Calculated properties

1. Sn2HfPb3O9 in P4/mmm: PBE volume of the conventional unit cell (15 atoms) 212.1 Å³
2. Mg4AgPd3Sb4 in P-43m: PBEsol unit-cell volume (Z = 1) 251.9 Å³
3. CdIn2Se4 in P-42m: LDA unit-cell volume 191.5 Å³, number of atoms in the cell 7
4. AlBAsSb in Pmm2: r2SCAN volume of the conventional unit cell (4 atoms) 83.17 Å³
5. Sn2MgO3 in Pmm2: SevenNet-l3i5 (machine-learned potential) cell volume V (Z = 2) 230.6 Å³
6. HfScO2 in P63/mmc: r2SCAN+rVV10 unit cell volume (8 atoms) 90.21 Å³
7. In4GaP4Bi in Imm2: r2SCAN+SOC unit cell volume (20 atoms) 535.4 Å³
8. W4V5Nb in P4/mmm: PBEsol cell volume V 143.7 Å³, number of atoms in the cell 10
9. In2ZnRh2 in P4/mbm: r2SCAN volume of the conventional unit cell 172.0 Å³, number of atoms in the cell 10, volume per atom 17.20 Å³
10. ZnCuCoSr in R3m: PET-OMat-S (machine-learned potential) unit cell volume (hexagonal axes, Z = 3) 242.0 Å³
11. MgS in P42/mnm: r2SCAN cell volume 189.2 Å³, number of formula units Z 4
12. Rh2PaY2 in C2/c: r2SCAN conventional cell volume 479.4 Å³, number of atoms in the cell 20
13. Hg4MgO5 in I-4: MACE-MPA-0 (machine-learned potential) conventional cell volume 341.5 Å³, number of formula units Z 2
14. GaZn2LiS4 in I-42m: PBEsol conventional cell volume 309.0 Å³, number of formula units Z 2, volume per atom 19.31 Å³
15. NiNbB in Cmcm: r2SCAN cell volume 133.1 Å³, number of formula units Z 4
16. CuPt-type GaSb0.5As0.5: PBE cell volume V (hexagonal axes) 322.3 Å³, number of atoms in the cell 12
17. Na2Si7As6 in P21/m: r2SCAN+rVV10 volume of the conventional unit cell (30 atoms) 685.8 Å³, volume per atom 22.86 Å³
18. TlCoRhTi in F-43m: PBEsol conventional cell volume (16 atoms) 238.5 Å³, volume per atom 14.91 Å³
19. CdMnOF2 in Cc: r2SCAN+U volume of the conventional unit cell (20 atoms) 267.6 Å³
20. zinc-blende BP: GFN1-xTB (tight binding) unit cell volume (8 atoms) 95.75 Å³, volume per atom 11.97 Å³
21. Y3Ni4Si4 in Immm: r2SCAN cell volume V 363.4 Å³, number of atoms in the cell 22
22. Sn2ZnNiPt2La3 in Amm2: r2SCAN unit cell volume (Z = 2) 407.5 Å³, volume per atom 22.64 Å³
23. Na2CrReO6 in Fm-3m: r2SCAN+U unit cell volume 438.4 Å³, number of formula units Z 4
24. CdI2-type YbI2: r2SCAN+D3(BJ) cell volume 118.5 Å³, number of atoms in the cell 3